First-principles data

ordered Hg0.5Cd0.5Te (Cm), n-type conduction / r²SCAN + SOC (remark: The undoped crystal's own electrons and holes change the coefficient by 10 μV/K or more up to 10¹⁸ per cm³ at 600 K and up to 10¹⁸ at 900 K, and the second set's often at heavier doping and lower temperature too. Those values hang on the gap, and on giving electrons and holes the same relaxation time. r2SCAN usually makes a gap too narrow. HSE06 gives these bands a gap of 0.45 eV) / maximum PF/τ at 300 K: 0.51 ×10¹⁰ W/(m K² s) / maximum PF/τ at 600 K: 1.8 ×10¹⁰ W/(m K² s) / maximum PF/τ at 900 K: 3.7 ×10¹⁰ W/(m K² s)
InAs/AlxGa1−xSb (x = 0.4375) heterojunction (substrate: GaSb(001)) / HSE06 + SOC / conduction-band edge of Al0.4375Ga0.5625Sb above that of InAs: 1.258 eV / valence-band edge of InAs above that of Al0.4375Ga0.5625Sb: -0.401 eV / calculated Eg(InAs): 0.263 eV / calculated Eg(Al0.4375Ga0.5625Sb): 1.120 eV
Br8H2RbU (P-1) / r²SCAN+rVV10 / energy above the ground-state hull: 22 meV/atom / energy of cohesion: 3.09 eV/atom / density ρ: 4.03 g/cm³ / formation energy per atom including spin-orbit coupling: -1.156 eV/atom
CaIrZnIn (Cmc21) / r2SCAN / ε′(633 nm): -9.5 / imaginary relative permittivity (2nk) at 633 nm: 17
BMo3 (Cmcm), (0 2 1)-oriented surface / the study of adsorption in HSE06 (starting from r²SCAN's structures) / HSE06-calculated hydrogen adsorption energy ΔE_H: -1.237 eV
C5Ti4 (I4/m) / MS-B86bl / DOS within ~0.2 eV of EF: 0.350 states/eV per atom
AgAu4 (C2/m) / r2SCAN / ρ × λ (worst axis): 10.7 ×10⁻¹⁶ Ω m²
AlC2Ru6Zr (Fm-3m), (1 0 0)-oriented surface / r2SCAN (remark: on the ZrRu2Al side of (100), next to Al, Ru and Zr) / r2SCAN activation energy for N2 dissociation from the gas phase: 0.36 eV / DFT-r2SCAN reaction barrier for N2 dissociation from the adsorbed molecular precursor: 2.03 eV / transition-state (TS) energy for N2 splitting at the r2SCAN level: 0.36 eV / adsorption energy ΔE_ads of N2 dissociated into neighboring fragments, calculated with r2SCAN: -1.56 eV